Formula & Space group & Functional & Result \\
\hline
trigonal SnInLiCl6 & P-31c & r²SCAN+rVV10 & distance to the next valence band 0.63 eV \\
B2 iron rhodium & - & time-dependent r²SCAN & main peak of electron energy loss by TDDFT 27.7 eV \\
FeSn3 & Cmce & r2SCAN meta-GGA & field gradient Vzz (Fe) -2.75 ×10²¹ V/m²; field gradient's asymmetry (Fe) 0.03 \\
Li3BN2 & P42/mnm & r2SCAN meta-GGA & highest polar longitudinal frequency 1797 cm-1 \\